DFT-r2SCAN predicts that Sr2GdO4 (Pbam) has an average spin moment per Gd atom including induced moments of 5.99 Bohr magnetons. r2SCAN+U predicts that EuAg2 (Imma) has an average spin moment per Eu atom including induced moments of 7.19 Bohr magnetons. DFT-r2SCAN predicts that Ca2CoAuN (P4/mmm) has an average spin moment per Co atom including induced moments of 0.79 Bohr magnetons. r2SCAN+U+rVV10 predicts that NiMn3O8 (R-3m) has an average spin moment per Mn atom including induced moments of 3 Bohr magnetons. r2SCAN+U predicts that AgZnCo2F8 (Cmmm) has an average spin moment per Ag atom including induced moments of 1 Bohr magnetons and an average spin moment per Co atom including induced moments of 3 Bohr magnetons. r2SCAN+U predicts that Sr2VF6 (P21/c) has an average spin moment per V atom including induced moments of 3 Bohr magnetons. DFT-r2SCAN gives Y3Co2In3 (C2/m) an average spin moment per Co atom including induced moments of 1.22 Bohr magnetons. DFT-r2SCAN predicts that Li3SrMnN3 (R-3) has an average spin moment per Mn atom including induced moments of 2.24 Bohr magnetons. r2SCAN+U gives CoTe6O13 (P-1) an average spin moment per Co atom including induced moments of 3 Bohr magnetons. r2SCAN+U gives Na3Mg2MoO6 (C2/m) an average spin moment per Mo atom including induced moments of 1 Bohr magnetons. DFT-r2SCAN gives Hf4Co (I4/m) an average spin moment per Co atom including induced moments of 1.45 Bohr magnetons. r2SCAN+rVV10 gives MnP2S8 (P-1) an average spin moment per Mn atom including induced moments of 3 Bohr magnetons. r2SCAN+U gives Rb2MoF6 (P-3m1) an average spin moment per Mo atom including induced moments of 2 Bohr magnetons. r2SCAN+U predicts that GaZrMoO6 (P42nm) has an average spin moment per Mo atom including induced moments of 1 Bohr magnetons. DFT-r2SCAN predicts that Sc4Mg5Zr4 (I4/m) has an average spin moment per Sc atom including induced moments of 0.84 Bohr magnetons. r2SCAN+U+rVV10 gives CsNiI3 (P63/mmc) an average spin moment per Ni atom including induced moments of 2 Bohr magnetons. r2SCAN+U gives Ba2NiTeO6 (Fm-3m) an average spin moment per Ni atom including induced moments of 2 Bohr magnetons. DFT-r2SCAN predicts that Mo3Cr3Si2 (R32) has an average spin moment per Cr atom including induced moments of 0.60 Bohr magnetons. r2SCAN+U+rVV10 predicts that RbK2CrCl6 (P21/c) has an average spin moment per Cr atom including induced moments of 3 Bohr magnetons. DFT-r2SCAN predicts that Y2CoAl3 (P63/mmc) has an average spin moment per Co atom including induced moments of 0.89 Bohr magnetons. DFT-r2SCAN gives TiVCr (I4mm) an average spin moment per V atom including induced moments of 1.77 Bohr magnetons and an average spin moment per Cr atom including induced moments of 1.74 Bohr magnetons. r2SCAN+U gives eldfellite-type NaV(SO4)2 an average spin moment per V atom including induced moments of 2 Bohr magnetons. r2SCAN+U predicts that ordered Hf0.5Ti0.5F3 (R-3m) has an average spin moment per Ti atom including induced moments of 2 Bohr magnetons. r2SCAN+U gives SrCaCoO4 (P-1) an average spin moment per Co atom including induced moments of 5 Bohr magnetons. DFT-r2SCAN predicts that La4ZrSn3 (I4/mcm) has an average spin moment per Zr atom including induced moments of 2.32 Bohr magnetons. r2SCAN+U gives Tl2MnF4 (I4/mmm) an average spin moment per Mn atom including induced moments of 5 Bohr magnetons. r2SCAN+U predicts that MoF3 (R-3c) has an average spin moment per Mo atom including induced moments of 3 Bohr magnetons. DFT-r2SCAN predicts that K2TcO4 (C2/m) has an average spin moment per Tc atom including induced moments of 1 Bohr magnetons. r2SCAN+U+rVV10 gives TlFeBr4 (Pnna) an average spin moment per Fe atom including induced moments of 5 Bohr magnetons.